CuSc2O (R3m), +3% biaxial strain in the (0001) plane / r2SCAN meta-GGA / lowest optical-branch frequency at the BZ center (negative for an imaginary mode) 146.1 cm⁻¹
Nd2O2(CN2) (P-3m1) / r2SCAN meta-GGA (remark: 4f levels left out) / energy above hull (E_hull) 0.0 meV/atom / ρ 5.44 g/cc